{"formula": "Ti3Re2AuHg", "sg": "I4mm", "xc": "DFT-r2SCAN", "conventional cell volume (Z = 2) [Å³]": 227.4, "volume per atom [Å³]": 16.24}
{"formula": "Hf2Zr3N5", "sg": "I4/mmm", "xc": "DFT-PBEsol", "conventional cell volume [Å³]": 232.2, "number of formula units Z": 2}
{"formula": "NbWS4", "sg": "Cm", "xc": "PBE+D3(BJ)", "conventional cell volume [Å³]": 213.7, "number of atoms in the cell": 12}
{"formula": "Co2PtNi2", "sg": "R3m", "xc": "EAM (force field)", "conventional cell volume (hexagonal axes) [Å³]": 176.8, "number of atoms in the cell": 15}
{"formula": "V5Ge3", "sg": "I4/mcm", "xc": "MACE-MPA-0 (a learned potential that was trained on PBE), at its own relaxed structure and not DFT's", "conventional cell volume [Å³]": 441.0, "number of atoms in the cell": 32}
{"formula": "TiZrMoSi6", "sg": "P2", "xc": "PET-MAD-S 1.6 (machine-learned potential)", "conventional cell volume [Å³]": 130.1, "number of formula units Z": 1, "volume per atom [Å³]": 14.46}
{"formula": "LaPdAuAl2", "sg": "P4/nmm", "xc": "DFT-r2SCAN", "conventional cell volume [Å³]": 203.5, "number of atoms in the cell": 10}
{"formula": "NaAl2P", "sg": "P6222", "xc": "DFT-PBE", "conventional cell volume [Å³]": 255.7, "number of formula units Z": 3}
{"formula": "Se", "sg": "Pm-3m", "xc": "PBE+D3(BJ)", "conventional cell volume (1 atom) [Å³]": 21.74, "volume per atom [Å³]": 21.74}
{"formula": "Pa2Mo2O11", "sg": "P-1", "xc": "DFT-r2SCAN", "conventional cell volume (Z = 1) [Å³]": 221.4}
{"formula": "GeBi2Te4", "sg": "I-4m2", "xc": "DFT-PBE", "conventional cell volume (Z = 2) [Å³]": 484.3}
{"formula": "Li3TaO4", "sg": "Pmn21", "xc": "DFT-HSE06", "conventional cell volume (Z = 2) [Å³]": 180.6, "volume per atom [Å³]": 11.29}
{"formula": "KTaO3", "sg": "R-3", "xc": "DFT-PBEsol", "conventional cell volume (hexagonal axes) [Å³]": 452.2, "number of formula units Z": 6}
{"formula": "Ca3Al3Sn2VO14", "sg": "P321", "xc": "optPBE-vdW", "conventional cell volume [Å³]": 294.6, "number of formula units Z": 1, "volume per atom [Å³]": 12.81}
{"formula": "SrAu2Ge2", "sg": "I4/mmm", "xc": "DFT-r2SCAN", "conventional cell volume [Å³]": 221.8, "number of atoms in the cell": 10}
{"formula": "Hf3Zr3CoAlIn", "sg": "P-6", "xc": "MACE-MPA-0 (machine-learned potential)", "conventional cell volume (9 atoms) [Å³]": 183.5}
{"formula": "SrSnS3", "sg": "P63mc", "xc": "MACE-MPA-0 (machine-learned potential)", "conventional cell volume [Å³]": 265.0, "number of atoms in the cell": 10}
{"formula": "LiCa4", "sg": "R-3m", "xc": "r²SCAN+rVV10", "conventional cell volume (hexagonal axes) [Å³]": 590.9, "number of formula units Z": 3}
{"formula": "K2PBr5", "sg": "C2", "xc": "rMS-RPBEl", "conventional cell volume [Å³]": 755.9, "number of formula units Z": 2}
{"formula": "Sn3Si4Ge7", "sg": "R3m", "xc": "PET-MAD-S 1.6 (machine-learned potential)", "conventional cell volume (hexagonal axes, 42 atoms) [Å³]": 1027}
{"formula": "SmMn2Ge2", "sg": "I4/mmm", "xc": "DFT-r2SCAN", "conventional cell volume (Z = 2) [Å³]": 185.9, "volume per atom [Å³]": 18.59}
{"formula": "Ti3VMoC5", "sg": "Cm", "xc": "DFT-r2SCAN", "conventional cell volume (20 atoms) [Å³]": 197.5, "volume per atom [Å³]": 9.874}
{"formula": "Cs2U(PO4)2", "sg": "P-3m1", "xc": "r²SCAN+U", "conventional cell volume (13 atoms) [Å³]": 266.2, "volume per atom [Å³]": 20.48}
{"formula": "ScV2", "sg": "P6/mmm", "xc": "rSCAN", "conventional cell volume (Z = 1) [Å³]": 49.11, "volume per atom [Å³]": 16.37}